DFT results

Task: estimate the r2SCAN meta-GGA result for BiInSb2S6 (Imm2).
Answer: cell volume (Z = 2) 476.4 Å³

Task: estimate the r2SCAN+rVV10 result for Ni2Sc2Te5 (Cm).
Answer: cell volume 2652 Å³ and number of atoms in the cell 108

Task: estimate the r2SCAN+rVV10 result for CaB4 (P4/mbm).
Answer: cell volume (Z = 4) 208.0 Å³

Task: estimate the MACE-MPA-0 (machine-learned potential) result for Ru3Co2Ni (P3m1).
Answer: cell volume (6 atoms) 75.93 Å³

Q: What does AM05 give for ordered In0.25Al0.75P0.25As0.75 (P3m1)?
A: The cell volume (8 atoms) is 190.4 Å³.

Task: estimate the r2SCAN+rVV10 result for CdBeS2 (P212121).
Answer: cell volume 312.6 Å³ and number of atoms in the cell 16

Task: estimate the DFT (PBE) result for Li3GaN2 (I41/amd).
Answer: cell volume 576.1 Å³, number of atoms in the cell 48 and volume per atom 12.00 Å³

Task: estimate the PET-OMat-S+D3(BJ) (machine-learned potential) result for K3BiCl6 (Fm-3m).
Answer: cell volume 1401 Å³ and number of formula units Z 4

Q: What does r2SCAN+rVV10 give for CrTe5 (P2/m)?
A: The cell volume is 175.9 Å³ and the number of formula units Z is 1.

Task: estimate the r2SCANh result for ordered AgMg0.125Zn1.875AlO4 (I-4).
Answer: cell volume (128 atoms) 1542 Å³

Task: estimate the HSE06 hybrid DFT result for AgLaPt2Al2 (P-3m1).
Answer: cell volume (Z = 1) 115.9 Å³

Q: What does r2SCAN meta-GGA give for Ca3Pb (Pm-3m)?
A: The cell volume is 128.1 Å³, the number of atoms in the cell is 4 and the volume per atom is 32.02 Å³.

Task: estimate the r2SCAN meta-GGA result for Sc4Ni3Ru (Im-3m).
Answer: cell volume (Z = 2) 252.6 Å³ and volume per atom 15.79 Å³

Q: What does r2SCAN meta-GGA give for ZrVSn (P4/nmm)?
A: The cell volume is 117.2 Å³ and the number of formula units Z is 2.

Q: What does DFT-LDA give for MgY2GaO (P4/mmm)?
A: The cell volume (Z = 1) is 90.66 Å³.

Q: What does SevenNet-l3i5 (machine-learned potential) give for SmOCl (R-3m)?
A: The cell volume (hexagonal axes) is 402.3 Å³ and the number of atoms in the cell is 18.

Task: estimate the MACE-MPA-0 (machine-learned potential) result for Pd3InSnBi (R3).
Answer: cell volume (hexagonal axes) 379.2 Å³ and number of formula units Z 3

Q: What does HSE06 hybrid DFT give for LiCu2VSeS3 (Cm)?
A: The cell volume (16 atoms) is 362.9 Å³ and the volume per atom is 22.68 Å³.

Task: estimate the DFT-LDA result for Mo2IrNi (P4/mmm).
Answer: cell volume (Z = 1) 53.65 Å³

Task: estimate the WC result for Sc3AuGa3Si2 (P-62m).
Answer: cell volume 154.0 Å³ and number of formula units Z 1

Q: What does r2SCAN meta-GGA give for SrCa2NP (P4/mmm)?
A: The cell volume is 112.3 Å³ and the number of formula units Z is 1.

Q: What does DFT (PBEsol) give for Pb2HfRuO6 (I4/m)?
A: The cell volume is 257.1 Å³ and the number of atoms in the cell is 20.

Q: What does r2SCAN meta-GGA give for MgLaAg (P-62m)?
A: The cell volume (9 atoms) is 235.6 Å³.

Q: What does SG4 give for HgZnCdSSe2 (P1)?
A: The cell volume is 151.1 Å³ and the number of atoms in the cell is 6.

Task: estimate the HSE06 hybrid DFT result for BeGaAlTe4 (I-4).
Answer: cell volume 403.6 Å³ and number of formula units Z 2

Task: estimate the DFT (PBE) result for SnSiO4 (Pmn21).
Answer: cell volume 122.8 Å³, number of formula units Z 2 and volume per atom 10.23 Å³

Task: estimate the r2SCAN meta-GGA result for LaScCu2O2Te2 (P4mm).
Answer: cell volume 149.8 Å³, number of atoms in the cell 8 and volume per atom 18.73 Å³

Q: What does r2SCAN+U give for Cs4NpF10 (I4/m)?
A: The cell volume is 705.0 Å³ and the number of atoms in the cell is 30.

Q: What does DFT (PBEsol) give for CaAg2S2 (P-3m1)?
A: The cell volume is 99.15 Å³ and the number of formula units Z is 1.

Q: What does r2SCAN+rVV10 give for NaHfReH6 (F-43m)?
A: The cell volume is 301.3 Å³ and the number of atoms in the cell is 36.

Q: What does PET-OMat-S+D3(BJ) (machine-learned potential) give for Sc4N2O3 (C2/m)?
A: The cell volume (18 atoms) is 222.4 Å³.

Q: What does SevenNet-l3i5 (machine-learned potential) give for Ti7CrN8 (P-3m1)?
A: The cell volume (16 atoms) is 153.5 Å³.